Calculated properties

r²SCAN predicts that V2MoCr (R-3m) has an interband ε2 (0.5 eV) of 80, an interband ε2 (0.75 eV) of 52, an interband ε2 (1 eV) of 56, an interband ε2 (1.25 eV) of 43, an interband ε2 (1.5 eV) of 28 and an interband ε2 (2 eV) of 31.

r²SCAN predicts that monoclinic PuSrCs$_2$O$_4$ (P2/m, monoclinic) has a nearest neighbours (Pu–O) of 2.18 Å, a nearest neighbours (Sr–O) of 2.53 Å and a nearest neighbours (Cs–O) of 3.01 Å.

r²SCAN predicts that tetragonal AmCr$_2$NaO$_8$ (I-4m2, tetragonal) has an electron mass (in the ab plane) of 38 m_e and an electron mass (along c) of 9.3 m_e.

r²SCAN gives orthorhombic Au$_2$PtCa$_5$ (Pbam, orthorhombic) a formation energy of -0.75 eV per atom.